First-principles data

Q: What does r²SCAN+U+rVV10 give for CsYMnBr6 in P312, no. 149?
A: The cell volume (Z = 1) is 347.6 Å³.

Task: estimate the DFT (PBEsol) result for ThPdSn in F-43m.
Answer: volume of the conventional unit cell (12 atoms) 302.4 Å³

Q: What does DFT-LDA give for NaLi3ZrSe2S2 in Cmm2?
A: The unit cell volume (Z = 2) is 436.0 Å³ and the volume per atom is 24.22 Å³.

Q: What does r2SCAN meta-GGA give for CoNiAl2 in P4/mmm, no. 123?
A: The unit cell volume (Z = 1) is 46.40 Å³ and the volume per atom is 11.60 Å³.

Task: estimate the MACE-MPA-0 (machine-learned potential) result for LaYAl2O6 in P-3m1, no. 164.
Answer: cell volume V (Z = 1) 128.7 Å³

Task: estimate the r2SCAN meta-GGA result for Lu2MoO6 in P321, no. 150.
Answer: unit-cell volume 344.5 Å³ and number of formula units Z 3

Task: estimate the r2SCAN meta-GGA result for Nb2Pt in P4/nmm, no. 129.
Answer: cell volume (Z = 2) 103.3 Å³ and volume per atom 17.22 Å³

Task: estimate the SevenNet-0+D3(BJ) (machine-learned potential) result for RbCl in Pm-3m.
Answer: cell volume 60.69 Å³, number of atoms in the cell 2 and volume per atom 30.35 Å³

Q: What does optB86b-vdW give for oxonium nitrate in R3, no. 146?
A: The cell volume (hexagonal axes) is 223.4 Å³ and the number of atoms in the cell is 24.

Q: What does DFT (PBE) give for KNa2AuO2 in Pnnm, no. 58?
A: The unit-cell volume is 227.0 Å³ and the number of formula units Z is 2.

Q: What does r²SCAN+U give for Ca3Ni2V(P2O7)3 in P-1, no. 2?
A: The unit cell volume (66 atoms) is 753.7 Å³.

Q: What does r²SCAN-L give for Cs2NaAsCl6 in Fm-3m, no. 225?
A: The cell volume is 1139 Å³ and the number of atoms in the cell is 40.

Task: estimate the vdW-DF-cx result for Nb3CuAg in I4mm.
Answer: volume of the unit cell (Z = 2) 163.7 Å³ and volume per atom 16.37 Å³

Q: What does SOGGA give for chalcopyrite AuInTe2?
A: The volume of the unit cell (Z = 4) is 514.7 Å³.

Q: What does MACE-MPA-0+D3(BJ) (machine-learned potential) give for K4NaAgCl6 in Cmmm, no. 65?
A: The cell volume V is 662.0 Å³, the number of atoms in the cell is 24 and the volume per atom is 27.58 Å³.

Q: What does r2SCAN meta-GGA give for Cu5C2S in P1, no. 1?
A: The cell volume (72 atoms) is 910.1 Å³.